Crystal  Space group  Theory  Formation energy from the elements [eV/atom]
monoclinic BaIn2P2  P21/m  r2SCAN  -0.8